First-principles data

Pnma CaZrO3(010) on P-62m SrP(10-10), fit 2; r2SCAN+rVV10 with HSE06 band edges; valence band step from the substrate to the film: -3.78 eV; conduction band step from the substrate to the film: 0.713 eV
MgSe2(100)/ε-GaSe(0001) heterostructure; r2SCAN+rVV10 with HSE06 band edges; valence band step from the substrate to the film: -0.40 eV; conduction band step from the substrate to the film: 0.49 eV
InGaSb2(100) [zincblende (110)]/ZnTe(110) heterostructure; HSE06 (remark: not checked against measurements); valence band step from the substrate to the film: 0.94 eV; conduction band step from the substrate to the film: -0.98 eV
La2Hf2O7(110)/KMgF3(110) heterostructure; r2SCAN+rVV10 with HSE06 band edges; valence band step from the substrate to the film: 3.48 eV; conduction band step from the substrate to the film: -0.416 eV
cubic CuI(110)/As2Te3(201) heterostructure; r2SCAN+rVV10 with HSE06 band edges; valence band step from the substrate to the film: -0.0485 eV; conduction band step from the substrate to the film: 1.84 eV
P-3m1 Ag2BaS2(0001) on R-3m BaTiF6(11-20); r2SCAN+rVV10 with HSE06 band edges; valence band step from the substrate to the film: 5.10 eV; conduction band step from the substrate to the film: 0.45 eV
NaBr(110)/GdAlO3(100) heterostructure; r2SCAN+rVV10 with HSE06 band edges (remark: 4f levels left out); valence band step from the substrate to the film: 0.74 eV; conduction band step from the substrate to the film: -0.75 eV
KI(110)/CuGaSe2(101) heterostructure; r2SCAN+rVV10 with HSE06 band edges; valence band step from the substrate to the film: -1.80 eV; conduction band step from the substrate to the film: 1.55 eV
SiS2(100)/hexagonal MoTe2(0001) heterostructure; r2SCAN+rVV10 with HSE06 band edges; valence band step from the substrate to the film: -1.77 eV; conduction band step from the substrate to the film: 0.90 eV
CsCl(110)/InP(110) heterostructure; r2SCAN+rVV10 with HSE06 band edges; valence band step from the substrate to the film: -2.90 eV; conduction band step from the substrate to the film: 2.30 eV
Fm-3m MnS(100) on Fm-3m SrCl2(111), fit 3; r2SCAN+rVV10 with HSE06 band edges; valence band step from the substrate to the film: 2.88 eV; conduction band step from the substrate to the film: -0.952 eV
PbClF(001)/LaSF(001) heterostructure, coincidence cell 2; r2SCAN+rVV10 with HSE06 band edges; valence band step from the substrate to the film: -1.40 eV; conduction band step from the substrate to the film: 0.529 eV
Ar(100)/TaON(100) heterostructure; r2SCAN+rVV10 with HSE06 band edges; valence band step from the substrate to the film: -3.47 eV; conduction band step from the substrate to the film: 3.87 eV
Pnma BaCu2Se2(100) on Immm LiC(011); r2SCAN+rVV10 with HSE06 band edges; valence band step from the substrate to the film: 2.27 eV; conduction band step from the substrate to the film: -0.69 eV
InGaAs2(001) [zincblende (100)]/cubic CdS(100) heterostructure, coincidence cell 2; HSE06 (remark: not checked against measurements); valence band step from the substrate to the film: 1.20 eV; conduction band step from the substrate to the film: -0.32 eV
SrAgP(10-10)/tetragonal PbTiO3(210) heterostructure; r2SCAN+rVV10 with HSE06 band edges; valence band step from the substrate to the film: 2.64 eV; conduction band step from the substrate to the film: 0.73 eV
CuBr(110)/AlInAs2(112) [zincblende (110)] heterostructure, coincidence cell 2; r2SCAN+rVV10 with dielectric-dependent hybrid r2SCAN band edges (remark: this method missed its lab check); valence band step from the substrate to the film: -0.67 eV; conduction band step from the substrate to the film: 0.42 eV
BaHI(001)/MoSe2(0001) heterostructure; r2SCAN+rVV10 with HSE06 band edges; valence band step from the substrate to the film: -0.740 eV; conduction band step from the substrate to the film: 1.35 eV
CdP2(100)/MnSe(100) heterostructure; r2SCAN+rVV10 with HSE06 band edges; valence band step from the substrate to the film: -0.300 eV; conduction band step from the substrate to the film: -0.380 eV
GeSb2Te4(0001)/AgInSe2(101) heterostructure; r2SCAN+rVV10 with HSE06 band edges; valence band step from the substrate to the film: 0.95 eV
Pnma MoO3(100) on Amm2 BaTiO3(010); r2SCAN+rVV10 with HSE06 band edges; valence band step from the substrate to the film: -2.16 eV; conduction band step from the substrate to the film: -2.47 eV
Gd2Sn2O7(110)/Lu2Ti2O7(110) heterostructure; r2SCAN+rVV10 with HSE06 band edges (remark: 4f levels left out); valence band step from the substrate to the film: -0.05 eV; conduction band step from the substrate to the film: 0.23 eV
I-4 ZnGa2Se4(100) on Ia-3 La2O3(110); r2SCAN+rVV10 with HSE06 band edges; valence band step from the substrate to the film: -0.397 eV; conduction band step from the substrate to the film: -2.88 eV
cubic CdSe(110)/ZnSnSb2(110) heterostructure; HSE06 (remark: not checked against measurements); valence band step from the substrate to the film: -1.49 eV; conduction band step from the substrate to the film: -0.46 eV